Computed values

Co3Rh (space group Pmm2) by r2SCAN → interband ε2 at 3 eV 17, interband ε2 at 5 eV 5.6